First-principles data

At the rev-vdW-DF2 level, a two-dimensional structure of 2H-MoTe2 (P6_3/mmc) (N = 4 layers) shows a cleavage energy of 0.36 J/m2.

According to PBE+D3(BJ), a two-dimensional structure of TaV2AsS6 (Cm) (layer count 1) has a cleavage energy of 0.53 J/m2.

According to rVV10, a two-dimensional structure of GeBi2S2Te2 (R3m) (N = 2 layers) has a cleavage energy of 0.43 J/m2.

According to r2SCAN+D3(BJ), a two-dimensional structure of 2H-WSSe (N = 2 layers) has a cleavage energy of 0.52 J/m2.

At the PBE+D3(BJ) level, a two-dimensional structure of BiSbTe3 (P2_1/m) (N = 2 layers) shows a cleavage energy of 0.45 J/m2.

According to PBE+D3(BJ), a two-dimensional structure of ZrHfSe2Te2 (Pm) (N = 2 layers) has a cleavage energy of 0.49 J/m2.

According to SevenNet-l3i5+D3(BJ) (machine-learned potential), a two-dimensional structure of ZnSnSe2 (R3m) (layer count 1) has a cleavage energy of 0.36 J/m2.

At the rev-vdW-DF2 level, a two-dimensional structure of O1-CoO2 (P-3m1) (N = 3 layers) shows a cleavage energy of 0.38 J/m2.

At the PBE+D3(BJ) level, a sheet of ZrMo3Se3Te5 (Pm) (2 layers) shows a cleavage energy of 0.63 J/m2.

According to vdW-DF, a two-dimensional structure of romarchite (SnO) (N = 3 layers) has a cleavage energy of 0.29 J/m2.

At the PBE+D3(BJ) level, a two-dimensional structure of ZrHf2S6 (C2/m) (N = 2 layers) shows a cleavage energy of 0.41 J/m2.

At the rev-vdW-DF2 level, a sheet of Ge2SSe (P21/m) (1 layer) shows a cleavage energy of 0.50 J/m2.

According to PBE+D3(BJ), a two-dimensional structure of SnTiSe4 (C2/m) (layer count 1) (remark: doubtful) has a cleavage energy of 0.41 J/m2.

At the LDA level, a sheet of Bi2Te2S (R3m) (3 layers) shows a cleavage energy of 0.47 J/m2.

At the PET-OMat-S+D3(BJ) (machine-learned potential) level, a sheet of HfTiS4 (P2/m) (1 layer) shows a cleavage energy of 0.44 J/m2.

According to PBE+D3(BJ), a two-dimensional structure of 6R-PbI2 (N = 3 layers) has a cleavage energy of 0.20 J/m2.